Simulation summary

Cl3 In1, nanosheet; HLE17; electron effective mass 1.24 m_e
Ag4 Ba1 Cu3 F12 (Im-3); DFT (r2SCAN); electron effective mass 8.40 m_e
Al1 Ba2 Bi1 Te5 (Cmc2_1); r2SCAN+rVV10; electron effective mass 0.34 m_e
Ba2LaGaSe5 (Cmc21); r2SCAN+rVV10; electron effective mass 0.29 m_e
F4 Mn1 Zn1 (Pnc2); PBEsol+U (remark: not the ground state); electron effective mass 0.46 m_e
Br5 Rb2 Tl1 (I4mm); r2SCAN+rVV10; electron effective mass 0.44 m_e
C14H15NO (P-1); r2SCAN+rVV10; electron effective mass 3.70 m_e
Cs3 F4 In1 (R3m); DFT (r2SCAN); electron effective mass 0.68 m_e
Bi1 Cs3 O9 Pa2 (P-3m1); DFT (r2SCAN); electron effective mass 5.50 m_e
C3H5KN2O5 (Pnnm); r2SCAN+rVV10; electron effective mass 7.10 m_e
Bi2 S2 Se1 (Immm); DFT (r2SCAN); electron effective mass 0.18 m_e
Be1 S1 Te2 Zn2 (P6_3mc); SCAN; electron effective mass 0.18 m_e
C8H12N2O3 (P-1); r2SCAN+rVV10; electron effective mass 8.30 m_e
Ca1 O3 Pt1 (P6_322); r2SCAN+D3(BJ) (remark: doubtful); electron effective mass 1.80 m_e
H8 N2 O8 S2 (P2_1/c); r2SCAN+rVV10; electron effective mass 35.00 m_e
ordered Rb0.5Li0.5HCl2 (I222); DFT (PBEsol); electron effective mass 0.46 m_e